Calculated properties

According to DFT (r2SCAN), orthorhombic SnGeSiCO₈ [Imm2, no. 44] has a unit cell volume of 279.9 Å³ and a number of atoms in the cell of 24.